Calculated properties

Within r2SCAN with independent particles and HSE06's gap, MgBeSi2C3 (P63/mmc) (gap: HSE06, wavelength: 589, thickness: 500) is found to have a spread of the onset of absorption between polarisations of 0.59 eV, an absorption coefficient at 589 nm of 0.00 per μm, a limiting solar efficiency of a film 500 nm thick of 0.2 % and an electronic permittivity by independent particles of 6.87.